compound & space group & system & method & remark & result \\
\hline
Zn₂CaSb₂ & P3̄m1, #164 & conduction-band electrons & HSE06 with spin–orbit coupling & - & Seebeck coefficient at 900 K (doping 1e+18 per cm³) -123 μV/K; Seebeck coefficient at 900 K (doping 1e+19 per cm³) -253 μV/K; Seebeck coefficient at 900 K (doping 1e+20 per cm³) -225 μV/K; Seebeck coefficient at 900 K (doping 1e+21 per cm³) -77 μV/K \\
MgBeTe2 & I-42d & holes & r²SCAN with spin–orbit coupling & - & Seebeck coefficient at 900 K (doping 1e+18 per cm³) 652 μV/K; Seebeck coefficient at 900 K (doping 1e+19 per cm³) 454 μV/K; Seebeck coefficient at 900 K (doping 1e+20 per cm³) 262 μV/K; Seebeck coefficient at 900 K (doping 1e+21 per cm³) 106 μV/K \\
BaTe₃ (barium tritelluride) & P4̄2₁m, #113 & holes in the valence band & r²SCAN with spin–orbit coupling & The undoped crystal's own electrons and holes change the coefficient by 10 μV/K or more up to 10¹⁹ per cm³ at 900 K, and the second set's often at heavier doping and lower temperature too. Those values hang on the gap, and on giving electrons and holes the same relaxation time. r2SCAN usually makes a gap too narrow. HSE06 gives these bands a gap of 1.38 eV & Seebeck coefficient at 900 K (doping 1e+18 per cm³) 224 μV/K; Seebeck coefficient at 900 K (doping 1e+19 per cm³) 581 μV/K; Seebeck coefficient at 900 K (doping 1e+20 per cm³) 398 μV/K; Seebeck coefficient at 900 K (doping 1e+21 per cm³) 201 μV/K \\
Mg2CdZn2S5 & I-4m2 & electrons & HSE06 with spin–orbit coupling & - & Seebeck coefficient at 900 K (doping 1e+18 per cm³) -449 μV/K; Seebeck coefficient at 900 K (doping 1e+19 per cm³) -256 μV/K; Seebeck coefficient at 900 K (doping 1e+20 per cm³) -93 μV/K \\
TlNdS2 & R-3m & electrons & r²SCAN with spin–orbit coupling & - & Seebeck coefficient at 900 K (doping 1e+18 per cm³) -769 μV/K; Seebeck coefficient at 900 K (doping 1e+19 per cm³) -570 μV/K; Seebeck coefficient at 900 K (doping 1e+20 per cm³) -373 μV/K; Seebeck coefficient at 900 K (doping 1e+21 per cm³) -181 μV/K \\
AlCuTeSe & I2₁2₁2₁, #24 & holes in the valence band & HSE06 with spin–orbit coupling & - & Seebeck coefficient at 900 K (doping 1e+18 per cm³) 686 μV/K; Seebeck coefficient at 900 K (doping 1e+19 per cm³) 489 μV/K; Seebeck coefficient at 900 K (doping 1e+20 per cm³) 300 μV/K; Seebeck coefficient at 900 K (doping 1e+21 per cm³) 148 μV/K \\
ZnBi₂F₈ & C2/m, #12 & conduction-band electrons & r²SCAN with spin–orbit coupling & - & Seebeck coefficient at 900 K (doping 1e+18 per cm³) -779 μV/K; Seebeck coefficient at 900 K (doping 1e+19 per cm³) -581 μV/K; Seebeck coefficient at 900 K (doping 1e+20 per cm³) -383 μV/K; Seebeck coefficient at 900 K (doping 1e+21 per cm³) -190 μV/K \\
orthorhombic MgB₁₂C₂ & - & holes in the valence band & HSE06 with spin–orbit coupling & - & Seebeck coefficient at 900 K (doping 1e+18 per cm³) 754 μV/K; Seebeck coefficient at 900 K (doping 1e+19 per cm³) 556 μV/K; Seebeck coefficient at 900 K (doping 1e+20 per cm³) 363 μV/K; Seebeck coefficient at 900 K (doping 1e+21 per cm³) 192 μV/K \\